DFT results

AuLaN in P4/nmm, V_Au^0, 24-atom simulation cell | r²SCAN | DOS within ~0.4 eV of E_F: 0.206 states/eV per atom
Bi2O2S in Pnnm | r2SCAN+rVV10 | net magnetization: 0.00 μB per atom
(10-10)-oriented ordered Fe3Sn0.5Ge0.5 surface in P-6m2 | RPBE | RPBE adsorption energy of C: 1.76 eV | RPBE adsorption energy of O: -0.09 eV | carbon adsorption energy minus oxygen adsorption energy calculated with the RPBE functional: 1.85 eV
CuInSe2(101) [I-42d]/WSe2(0001) [P6_3/mmc] heterojunction | r2SCAN+rVV10 with HSE06 band edges | hole barrier from the film into the substrate: -0.49 eV | electron barrier from the substrate into the film: -1.17 eV